First-principles data

crystal  symmetry  case  measured  method  result
GaP  -  at 1 GPa  GaP (F-43m): thermal conductivity = 0.77 W/(cm K) (300 K, n-type)  PBEsol  mean lattice thermal conductivity at 300 K 108.8 W/(m K); mean lattice thermal conductivity at 300 K with a single isotope of each element 122.7 W/(m K)
CdCl2  R-3m  at 1.5 GPa  -  PET-MAD-S 1.6+D3(BJ) (machine-learned potential)  mean lattice thermal conductivity at 300 K 3.285 W/(m K); lattice thermal conductivity across the c axis at 300 K 3.986 W/(m K); lattice thermal conductivity along the c axis at 300 K 1.882 W/(m K); mean lattice thermal conductivity at 300 K with a single isotope of each element 3.322 W/(m K)